DFT results

1. tetragonal Ag₂AlSnS₄ (space group I-4): r2SCAN total magnetic moment per formula unit 0.94 μ_B
2. hexagonal MoVS₄ (space group P-6m2): HSE06 total magnetic moment per formula unit 1.00 μ_B
3. L12 MnPd3 (space group Pm-3m): MVS (remark: other calculations of this phase find no net moment) total magnetic moment per formula unit 4.95 μ_B
4. CrAl3 (space group I4/mmm): r2SCAN total magnetic moment per formula unit 0.00 μ_B
5. triclinic Bi₆OsO₁₂ (space group P-1): r2SCAN (remark: the magnetic order is undecided) total magnetic moment per formula unit 0.00 μ_B
6. OsFe2Pt (space group P4/mmm): PBEsol total magnetic moment per formula unit 0.00 μ_B
7. monoclinic CaRh₃ (space group C2/m): r2SCAN total magnetic moment per formula unit 0.00 μ_B
8. TiMo3N4 (space group Pm-3m): r2SCAN total magnetic moment per formula unit 0.53 μ_B
9. monoclinic Co₆Cu (space group C2/m): PBEsol (remark: another spin order may be lower) total magnetic moment per formula unit 9.67 μ_B
10. cubic Ni₂Cu₂Be₃Si (space group Pn-3m): r2SCAN total magnetic moment per formula unit 0.00 μ_B
11. trigonal BaPtTeO₆ (space group P312): r2SCANh total magnetic moment per formula unit 0.00 μ_B
12. rhombohedral BiIn₂Te₂ (space group R-3m): r2SCAN+rVV10 total magnetic moment per formula unit 0.00 μ_B
13. cubic NbRuCoIr (space group F-43m): LAK (remark: another spin order may be lower) total magnetic moment per formula unit 3.46 μ_B
14. B2 osmium monosilicide: r2SCAN total magnetic moment per formula unit 0.00 μ_B
15. hexagonal Zr₂CAs (space group P6₃/mmc): r2SCAN total magnetic moment per formula unit 0.00 μ_B
16. trigonal CaAl₂Ge₂O₈ (space group P-3): r2SCAN total magnetic moment per formula unit 0.00 μ_B